DFT results

formula, symmetry, case, method, result, expt.
Co6MgSi6, #191, -, SevenNet-l3i5 (machine-learned potential), lowest q = 0 optical phonon frequency ν_opt (minus sign if imaginary) -65.22 cm-1, -
CdCS3, #167, -, PBEsol, lowest q = 0 optical phonon frequency ν_opt (minus sign if imaginary) -64.64 cm-1; average high-frequency dielectric constant 7.938; n∞ (orientational average) 2.817, -
AlCoRhTi, #99, -, MACE-MPA-0 (machine-learned potential), lowest q = 0 optical phonon frequency ν_opt (minus sign if imaginary) 145.3 cm-1, -
LiKSe, #129, biaxially strained by -0.75% in the (110) plane, PBEsol, "lowest q = 0 optical phonon frequency ν_opt (minus sign if imaginary) 92.17 cm-1; isotropic average of the lattice thermal conductivity tensor at 300 K 3.970 W/mK; lattice thermal conductivity perpendicular to the c axis at 300 K 4.760 W/mK; κL,c(300 K) 2.393 W/mK; isotropic average of the lattice thermal conductivity tensor at 300 K in the absence of isotopic disorder 4.217 W/mK", -
β-silver iodide, -, under an applied pressure of 1 GPa, GFN1-xTB (tight binding), lowest q = 0 optical phonon frequency ν_opt (minus sign if imaginary) 28.15 cm-1, -
GeSi2O6, #5, -, rigid-ion Morse (force field), lowest q = 0 optical phonon frequency ν_opt (minus sign if imaginary) 138.1 cm-1, -
CdMg4O5, #71, under an applied pressure of 8 GPa, PBEsol, lowest q = 0 optical phonon frequency ν_opt (minus sign if imaginary) 109.3 cm-1, -
Ti2NiRh, #123, -, PBEsol, lowest q = 0 optical phonon frequency ν_opt (minus sign if imaginary) 77.67 cm-1, -
cadmium chloride, #166, uniaxial strain ∥ [11-20]: +1.6%, PBE+D4, lowest q = 0 optical phonon frequency ν_opt (minus sign if imaginary) 124.8 cm-1, -
Al2GaNSb2, #8, -, PET-MAD-S 1.6 (machine-learned potential), lowest q = 0 optical phonon frequency ν_opt (minus sign if imaginary) 71.91 cm-1, -
Ti3Al3C5, P63/mmc, -, SevenNet-0 (machine-learned potential), lowest q = 0 optical phonon frequency ν_opt (minus sign if imaginary) 56.50 cm-1, -
hcp cadmium, #194, under an applied pressure of 3 GPa, LDA, lowest q = 0 optical phonon frequency ν_opt (minus sign if imaginary) 50.10 cm-1, -
Ga2V, #191, -, PBEsol, lowest q = 0 optical phonon frequency ν_opt (minus sign if imaginary) 78.75 cm-1, -
Pd3Lu, #221, -, LDA, lowest q = 0 optical phonon frequency ν_opt (minus sign if imaginary) 120.7 cm-1, -
MgZnTe2, P-4m2, +1% biaxial strain in the (001) plane, PBEsol, "lowest q = 0 optical phonon frequency ν_opt (minus sign if imaginary) 55.30 cm-1; isotropic average of the lattice thermal conductivity tensor at 300 K 9.340 W/mK; lattice thermal conductivity perpendicular to the c axis at 300 K 9.986 W/mK; κL,c(300 K) 8.048 W/mK; isotropic average of the lattice thermal conductivity tensor at 300 K in the absence of isotopic disorder 9.646 W/mK", -
ReP2, P63/mmc, -, PET-OMAD-S (machine-learned potential), lowest q = 0 optical phonon frequency ν_opt (minus sign if imaginary) 38.29 cm-1, -
zinc germanium nitride, #166, -, PBE+D3(BJ), lowest q = 0 optical phonon frequency ν_opt (minus sign if imaginary) 107.4 cm-1, -
alpha-Ti, P63/mmc, -1.6% biaxial strain in the (0001) plane, PBEsol, lowest q = 0 optical phonon frequency ν_opt (minus sign if imaginary) 121.9 cm-1; phonon contribution to the basal-plane electrical resistivity at 300 K 46.94 μΩ·cm; phonon-limited electrical resistivity ρc at 300 K 41.33 μΩ·cm; electron-phonon coupling constant λ 0.536; electron mean free path λ (300 K) 2.910 nm, "unstrained Ti (P63/mmc): electron–phonon coupling constant = 0.38 (by McMillan's formula, from Tc and Debye temperature, mu* = 0.13); unstrained Ti (hcp (α), P63/mmc): resistivity = 46.9 μΩ cm (single crystal, in the basal plane, 300 K); unstrained Ti (hexagonal, P63/mmc): resistivity = 48 μΩ cm (single crystal, along c, 298 K)"
WMoCSi, P3m1, -, PET-MAD-S 1.6 (machine-learned potential), lowest q = 0 optical phonon frequency ν_opt (minus sign if imaginary) 160.8 cm-1, -
SnC3O8, #5, -, SevenNet-l3i5+D3(BJ) (machine-learned potential), lowest q = 0 optical phonon frequency ν_opt (minus sign if imaginary) 111.6 cm-1, -
Ti4C3N, #221, -, PBEsol, lowest q = 0 optical phonon frequency ν_opt (minus sign if imaginary) 296.4 cm-1, -
Ir2AgTi, #123, -, PET-OMat-S (machine-learned potential), lowest q = 0 optical phonon frequency ν_opt (minus sign if imaginary) 88.32 cm-1, -
NaAu2, Fd-3m, -, LDA, lowest q = 0 optical phonon frequency ν_opt (minus sign if imaginary) 56.29 cm-1, -
In2BP3, #119, -, PBE, lowest q = 0 optical phonon frequency ν_opt (minus sign if imaginary) 53.82 cm-1, -